{"compound": "Ba₂Sn₃S₈", "space_group": "C2/m, #12", "method": "r2SCAN+rVV10", "n-type DOS effective mass [mₑ]": 0.37, "effective density of states in the conduction band at room temperature [per cm³]": 5.7e+18, "energy difference between the first and second conduction bands [eV]": 0.53, "effective hole mass [mₑ]": 2.5, "effective hole mass for density of states calculations [mₑ]": 7.3, "effective density of states in the valence band at room temperature [per cm³]": 5e+20}
{"compound": "CsKAgF₆", "space_group": "C2, #5", "method": "DFT (r2SCAN)", "n-type DOS effective mass [mₑ]": 19, "effective density of states in the conduction band at room temperature [per cm³]": 2.1e+21, "E_CBM(opposite spin) − E_CBM [eV]": 0.32, "effective hole mass [mₑ]": 22, "effective hole mass for density of states calculations [mₑ]": 12, "effective density of states in the valence band at room temperature [per cm³]": 1e+21}
{"compound": "C₁₄H₈N₂", "space_group": "C2/c, #15", "method": "r2SCAN+rVV10", "n-type DOS effective mass [mₑ]": 5.4, "effective density of states in the conduction band at room temperature [per cm³]": 3.1e+20, "energy difference between the first and second conduction bands [eV]": 0.00, "effective hole mass [mₑ]": 2.5, "effective hole mass for density of states calculations [mₑ]": 4.1, "effective density of states in the valence band at room temperature [per cm³]": 2.1e+20}
{"compound": "Tl4Y3PuSe8", "space_group": "R-3m", "method": "r2SCAN+rVV10", "n-type DOS effective mass [mₑ]": 9.7, "effective density of states in the conduction band at room temperature [per cm³]": 7.6e+20, "splitting between the lowest CB and the next like-spin CB [eV]": 0.01, "effective hole mass for density of states calculations [mₑ]": 8.1, "effective density of states in the valence band at room temperature [per cm³]": 5.8e+20, "energy separation to the next valence band of the same spin [eV]": 0.05}
{"compound": "Mg₃HfZr₂N₆", "space_group": "C2/m, #12", "method": "DFT (r2SCAN)", "n-type DOS effective mass [mₑ]": 0.90, "effective density of states in the conduction band at room temperature [per cm³]": 2.1e+19, "energy difference between the first and second conduction bands [eV]": 1.05, "effective hole mass [mₑ]": 0.90, "effective hole mass for density of states calculations [mₑ]": 2.3, "effective density of states in the valence band at room temperature [per cm³]": 8.6e+19}
{"compound": "SnSb₄Se₇", "space_group": "P2₁/m, #11", "method": "r2SCAN+rVV10", "n-type DOS effective mass [mₑ]": 0.40, "effective density of states in the conduction band at room temperature [per cm³]": 6.3e+18, "energy difference between the first and second conduction bands [eV]": 0.18, "effective hole mass [mₑ]": 0.41, "effective hole mass for density of states calculations [mₑ]": 0.41, "effective density of states in the valence band at room temperature [per cm³]": 6.5e+18}
{"compound": "C₈H₁₅ClFNO₄", "space_group": "P-1, #2", "method": "r2SCAN+rVV10", "n-type DOS effective mass [mₑ]": 11, "effective density of states in the conduction band at room temperature [per cm³]": 8.6e+20, "energy difference between the first and second conduction bands [eV]": 0.15, "effective hole mass [mₑ]": 19, "effective hole mass for density of states calculations [mₑ]": 14, "effective density of states in the valence band at room temperature [per cm³]": 1.4e+21}
{"compound": "Sr3Sc2O6", "space_group": "I4/mmm", "method": "DFT (r2SCAN)", "n-type DOS effective mass [mₑ]": 2.4, "effective density of states in the conduction band at room temperature [per cm³]": 9.5e+19, "energy difference between the first and second conduction bands [eV]": 2.27, "effective hole mass [mₑ]": 1.3, "effective hole mass for density of states calculations [mₑ]": 2.4, "effective density of states in the valence band at room temperature [per cm³]": 9.5e+19}
{"compound": "Rb₃NaAu₂P₂", "space_group": "Pm, #6", "method": "r2SCAN+rVV10", "n-type DOS effective mass [mₑ]": 0.43, "effective density of states in the conduction band at room temperature [per cm³]": 7.1e+18, "energy difference between the first and second conduction bands [eV]": 0.64, "effective hole mass [mₑ]": 2.7, "effective hole mass for density of states calculations [mₑ]": 4.0, "effective density of states in the valence band at room temperature [per cm³]": 2e+20}
{"compound": "RbBiS2", "space_group": "R3m", "method": "r2SCAN+rVV10", "n-type DOS effective mass [mₑ]": 0.35, "effective density of states in the conduction band at room temperature [per cm³]": 5.1e+18, "energy difference between the first and second conduction bands [eV]": 1.48, "effective hole mass [mₑ]": 1.8, "effective hole mass for density of states calculations [mₑ]": 11, "effective density of states in the valence band at room temperature [per cm³]": 9.7e+20}
{"compound": "KSrBiCl₆", "space_group": "P-31c, #163", "method": "r2SCAN+rVV10", "n-type DOS effective mass [mₑ]": 3.9, "effective density of states in the conduction band at room temperature [per cm³]": 1.9e+20, "energy difference between the first and second conduction bands [eV]": 0.00, "effective hole mass [mₑ]": 34, "effective hole mass for density of states calculations [mₑ]": 22, "effective density of states in the valence band at room temperature [per cm³]": 2.6e+21}
{"compound": "C₄H₄KN₃O₅", "space_group": "P2₁/c, #14", "method": "r2SCAN+rVV10", "n-type DOS effective mass [mₑ]": 5.8, "effective density of states in the conduction band at room temperature [per cm³]": 3.5e+20, "energy difference between the first and second conduction bands [eV]": 0.00, "effective hole mass [mₑ]": 16, "effective hole mass for density of states calculations [mₑ]": 18, "effective density of states in the valence band at room temperature [per cm³]": 1.8e+21}
{"compound": "C₃₂H₃₀N₄O₄", "space_group": "P-1, #2", "method": "r2SCAN+rVV10", "n-type DOS effective mass [mₑ]": 12, "effective density of states in the conduction band at room temperature [per cm³]": 1e+21, "energy difference between the first and second conduction bands [eV]": 0.00, "effective hole mass [mₑ]": 34, "effective hole mass for density of states calculations [mₑ]": 12, "effective density of states in the valence band at room temperature [per cm³]": 1e+21}
{"compound": "Ag₅SbS₄Br₂", "space_group": "Amm2, #38", "method": "DFT (r2SCAN)", "n-type DOS effective mass [mₑ]": 0.23, "effective density of states in the conduction band at room temperature [per cm³]": 2.9e+18, "energy difference between the first and second conduction bands [eV]": 1.81, "effective hole mass [mₑ]": 2.1, "effective hole mass for density of states calculations [mₑ]": 4.9, "effective density of states in the valence band at room temperature [per cm³]": 2.7e+20}
{"compound": "Y₆CdSi₂S₁₄", "space_group": "P3, #143", "method": "DFT (r2SCAN)", "n-type DOS effective mass [mₑ]": 1.4, "effective density of states in the conduction band at room temperature [per cm³]": 4.1e+19, "energy difference between the first and second conduction bands [eV]": 0.42, "effective hole mass [mₑ]": 3.0, "effective hole mass for density of states calculations [mₑ]": 5.5, "effective density of states in the valence band at room temperature [per cm³]": 3.2e+20}
{"compound": "LiSn₂IBr₄", "space_group": "C2/m, #12", "method": "r2SCAN+rVV10", "n-type DOS effective mass [mₑ]": 1.6, "effective density of states in the conduction band at room temperature [per cm³]": 5.1e+19, "energy difference between the first and second conduction bands [eV]": 0.07, "effective hole mass [mₑ]": 1.4, "effective hole mass for density of states calculations [mₑ]": 2.3, "effective density of states in the valence band at room temperature [per cm³]": 8.9e+19}
{"compound": "C₁₄H₁₂N₂O₄", "space_group": "P-1, #2", "method": "r2SCAN+rVV10", "n-type DOS effective mass [mₑ]": 6.6, "effective density of states in the conduction band at room temperature [per cm³]": 4.2e+20, "energy difference between the first and second conduction bands [eV]": 0.17, "effective hole mass [mₑ]": 6.6, "effective hole mass for density of states calculations [mₑ]": 5.7, "effective density of states in the valence band at room temperature [per cm³]": 3.4e+20}
{"compound": "K₂AgYBr₆", "space_group": "P2₁/c, #14", "method": "r2SCAN+rVV10", "n-type DOS effective mass [mₑ]": 1.4, "effective density of states in the conduction band at room temperature [per cm³]": 4e+19, "energy difference between the first and second conduction bands [eV]": 0.00, "effective hole mass [mₑ]": 2.4, "effective hole mass for density of states calculations [mₑ]": 6.0, "effective density of states in the valence band at room temperature [per cm³]": 3.7e+20}
{"compound": "KLiInBr₃", "space_group": "P2₁/m, #11", "method": "r2SCAN+rVV10", "n-type DOS effective mass [mₑ]": 4.5, "effective density of states in the conduction band at room temperature [per cm³]": 2.4e+20, "energy difference between the first and second conduction bands [eV]": 0.00, "effective hole mass [mₑ]": 9.3, "effective hole mass for density of states calculations [mₑ]": 11, "effective density of states in the valence band at room temperature [per cm³]": 8.7e+20}
{"compound": "C8H4N2", "space_group": "P21/c", "method": "r2SCAN+rVV10", "n-type DOS effective mass [mₑ]": 3.1, "effective density of states in the conduction band at room temperature [per cm³]": 1.4e+20, "energy difference between the first and second conduction bands [eV]": 0.01, "effective hole mass [mₑ]": 2.3, "effective hole mass for density of states calculations [mₑ]": 2.3, "effective density of states in the valence band at room temperature [per cm³]": 8.5e+19}
{"compound": "Mg3GaAs3", "space_group": "Pnma", "method": "DFT (r2SCAN)", "n-type DOS effective mass [mₑ]": 0.61, "effective density of states in the conduction band at room temperature [per cm³]": 1.2e+19, "energy difference between the first and second conduction bands [eV]": 0.00, "effective hole mass [mₑ]": 0.45, "effective hole mass for density of states calculations [mₑ]": 1.1, "effective density of states in the valence band at room temperature [per cm³]": 2.8e+19}
{"compound": "ScUO4", "space_group": "P21/c", "method": "r2SCAN+U", "n-type DOS effective mass [mₑ]": 2.9, "effective density of states in the conduction band at room temperature [per cm³]": 1.2e+20, "splitting between the lowest CB and the next like-spin CB [eV]": 0.00, "effective hole mass for density of states calculations [mₑ]": 38, "effective density of states in the valence band at room temperature [per cm³]": 5.8e+21, "energy separation to the next valence band of the same spin [eV]": 0.00}
{"compound": "NaOH·4H₂O", "space_group": "C2, #5", "method": "r2SCAN+rVV10", "n-type DOS effective mass [mₑ]": 0.53, "effective density of states in the conduction band at room temperature [per cm³]": 9.7e+18, "energy difference between the first and second conduction bands [eV]": 2.17, "effective hole mass [mₑ]": 9.8, "effective hole mass for density of states calculations [mₑ]": 15, "effective density of states in the valence band at room temperature [per cm³]": 1.4e+21}
{"compound": "Na2NpN3", "space_group": "C2/m", "method": "DFT (r2SCAN)", "n-type DOS effective mass [mₑ]": 11, "effective density of states in the conduction band at room temperature [per cm³]": 9.7e+20, "energy difference between the first and second conduction bands [eV]": 0.03, "effective hole mass [mₑ]": 1.7, "effective hole mass for density of states calculations [mₑ]": 2.8, "effective density of states in the valence band at room temperature [per cm³]": 1.2e+20}
{"compound": "C₁₀H₁₈Al₂N₂O₁₂", "space_group": "C2, #5", "method": "r2SCAN+rVV10", "n-type DOS effective mass [mₑ]": 6.0, "effective density of states in the conduction band at room temperature [per cm³]": 3.6e+20, "energy difference between the first and second conduction bands [eV]": 0.12, "effective hole mass [mₑ]": 9.3, "effective hole mass for density of states calculations [mₑ]": 14, "effective density of states in the valence band at room temperature [per cm³]": 1.3e+21}
{"compound": "SrLaFeVO₆", "space_group": "P1, #1", "method": "r2SCAN+U", "n-type DOS effective mass [mₑ]": 4.6, "effective density of states in the conduction band at room temperature [per cm³]": 2.5e+20, "splitting between the lowest CB and the next like-spin CB [eV]": 0.01, "effective hole mass [mₑ]": 13, "effective hole mass for density of states calculations [mₑ]": 11, "effective density of states in the valence band at room temperature [per cm³]": 8.9e+20}
{"compound": "AgBi2ScS5", "space_group": "Cmc21", "method": "DFT (r2SCAN)", "n-type DOS effective mass [mₑ]": 0.35, "effective density of states in the conduction band at room temperature [per cm³]": 5.1e+18, "energy difference between the first and second conduction bands [eV]": 0.34, "effective hole mass [mₑ]": 1.9, "effective hole mass for density of states calculations [mₑ]": 2.2, "effective density of states in the valence band at room temperature [per cm³]": 8.1e+19}
{"compound": "Rb₃Bi₂Br₃Cl₆", "space_group": "P321, #150", "method": "r2SCAN+rVV10", "n-type DOS effective mass [mₑ]": 2.7, "effective density of states in the conduction band at room temperature [per cm³]": 1.1e+20, "energy difference between the first and second conduction bands [eV]": 0.00, "effective hole mass [mₑ]": 1.3, "effective hole mass for density of states calculations [mₑ]": 1.7, "effective density of states in the valence band at room temperature [per cm³]": 5.7e+19}
{"compound": "CsCO₃", "space_group": "P2₁/c, #14", "method": "DFT (r2SCAN)", "n-type DOS effective mass [mₑ]": 12, "effective density of states in the conduction band at room temperature [per cm³]": 1.1e+21, "energy difference between the first and second conduction bands [eV]": 0.00, "effective hole mass [mₑ]": 19, "effective hole mass for density of states calculations [mₑ]": 21, "effective density of states in the valence band at room temperature [per cm³]": 2.4e+21}
{"compound": "ZrTiIr₂As₂", "space_group": "Pm, #6", "method": "DFT (r2SCAN)", "n-type DOS effective mass [mₑ]": 0.19, "effective density of states in the conduction band at room temperature [per cm³]": 2.1e+18, "energy difference between the first and second conduction bands [eV]": 0.47, "effective hole mass [mₑ]": 0.65, "effective hole mass for density of states calculations [mₑ]": 2.1, "effective density of states in the valence band at room temperature [per cm³]": 7.7e+19}
{"compound": "C₂H₆Br₂SSe", "space_group": "P2₁/c, #14", "method": "r2SCAN+rVV10", "n-type DOS effective mass [mₑ]": 3.3, "effective density of states in the conduction band at room temperature [per cm³]": 1.5e+20, "energy difference between the first and second conduction bands [eV]": 0.00, "effective hole mass [mₑ]": 7.2, "effective hole mass for density of states calculations [mₑ]": 10, "effective density of states in the valence band at room temperature [per cm³]": 8e+20}
{"compound": "Cs₂Li₃GaSe₄", "space_group": "Ibam, #72", "method": "r2SCAN+rVV10", "n-type DOS effective mass [mₑ]": 0.44, "effective density of states in the conduction band at room temperature [per cm³]": 7.4e+18, "energy difference between the first and second conduction bands [eV]": 0.41, "effective hole mass [mₑ]": 2.0, "effective hole mass for density of states calculations [mₑ]": 2.7, "effective density of states in the valence band at room temperature [per cm³]": 1.1e+20}